According to r²SCAN with HSE06 band edges, the N_O defect in AgAlGe2O6 [C2/c, No. 15] (site 8f at 0.15 0.46 0.47, in equilibrium with the phases into which the crystal would decompose) (remark: further charges may be stable) has an energy of formation for net charge +1 with the electron chemical potential at the VBM of 5.07 eV, an energy of formation for net charge 0 with the electron chemical potential at the VBM of 4.36 eV and an energy of formation for net charge -1 with the electron chemical potential at the VBM of 5.94 eV.
At the r²SCAN with HSE06 band edges level, the Vac_Sr defect in tetragonal strontium magnesium molybdate (in the growth that favours it most) (remark: further charges may be stable) shows a defect formation enthalpy with the Fermi energy at midgap of 2.52 eV.
According to r²SCAN+U, ZnCo4O8 [C2/m, No. 12] (at 300 K) has a median mean free path of heat-carrying phonons of 10 nm, a thermal-conductivity-weighted median phonon group velocity of 4.0 km/s and a median relaxation time of heat-carrying phonons of 2.7 ps.
At the r²SCAN+SOC level, electrons in YB2C2 [P4/mbm] (remark: The undoped crystal's own electrons and holes change the coefficient by 10 μV/K or more up to 10²⁰ per cm³ at 300 K, up to 10²¹ at 600 K and up to 10²¹ at 900 K, and the second set's often at heavier doping and lower temperature too. Those values hang on the overlap, and on giving electrons and holes the same relaxation time. r2SCAN can close a real gap. HSE06 gives these bands no gap) shows a Seebeck coefficient α for a doping density of 1e+18/cm³ at 600 K of -10 uV/K, a Seebeck coefficient α for a doping density of 1e+19/cm³ at 600 K of -10 uV/K, a Seebeck coefficient α for a doping density of 1e+20/cm³ at 600 K of -9 uV/K and a Seebeck coefficient α for a doping density of 1e+21/cm³ at 600 K of -8 uV/K.
At the r²SCAN level, yttrium oxysulfide [P6_3/mmc, No. 194] shows a C11 of 212 GPa, a C12 of 97.9 GPa, a C13 of 74.4 GPa, a C33 of 228 GPa and a C44 of 71.5 GPa.
At the r²SCAN level, NiCuIn4 [I4/mcm, No. 140] shows an electronic DOS at the Fermi energy of 0.36 per eV per atom.
According to r²SCAN, Sr3Pt2In3 [C2/m, No. 12] has a reflectance at 450 nm of 48 %, a reflectance at 550 nm of 59 %, a reflectance at 633 nm of 61 % and a reflectance at 650 nm of 63 %.
According to r²SCAN, KLiZnO2 [C2/m, No. 12] (at 300 K) has a median group speed of heat-carrying modes in the direction of poorest heat conduction of 1.8 km/s and a median lifetime of the phonons responsible for heat conduction along the hardest heat-flow direction of 6.9 ps.
According to r²SCAN, a K2Mg2Si2O7(0001) slab [P-31m, No. 162] (terminated by a half-occupied layer of K2O, with Si beneath, from the bulk band edges) has a surface ionization energy of 4.8 eV.
According to r²SCAN, ordered Hf0.75Zr0.25P [P3m1, No. 156] has a shortest Hf–P bond length of 2.55 angstrom and a shortest Zr–P bond length of 2.58 angstrom.
At the HSE06 level, TlPuCl4 [C2/c, No. 15] shows a calculated energy band gap of 3.4 eV.
At the r²SCAN level, LuPdAs [P-62m, No. 189] shows an occupation n_5d per Lu atom of 2.2, an occupation n_4f per Lu atom of 14, a lutetium 4f band centre (filled states only, Fermi level at zero) of -5.46 eV, an occupation n_4d per Pd atom of 9.3, a palladium 4d band centre (filled states only, Fermi level at zero) of -3.50 eV and an occupation n_4s per As atom of 1.5.
At the r²SCAN level, Ce2CO [I4_1/amd, No. 141] shows a D_calc of 7.58 g/cc, a ΔE vs. competing phases of 0 meV atom⁻¹, an E_coh per atom of 6.36 eV per atom and a D(EF) of 0.93 per eV per atom.
At the r²SCAN level, Eu3Y(PO4)4 [Cm, No. 8] shows a magnetization M of 0.8 μ_B/atom.
At the r²SCAN+rVV10 level, ordered Ga0.5Al0.5Sb [R3m, No. 160] shows an incompressibility of 57 GPa.
According to MACE-MPA-0 (machine-learned potential), Y2Zr2Rh3 [R-3m, No. 166] has a polycrystalline shear modulus in the Voigt-Reuss-Hill approximation of 30.69 GPa, a modulus of elasticity (Hill average) of 83.19 GPa, an elastic constant C11 of 147.8 GPa, an elastic constant C12 of 83.92 GPa, an elastic constant C13 of 78.59 GPa and an elastic constant C33 of 104.8 GPa.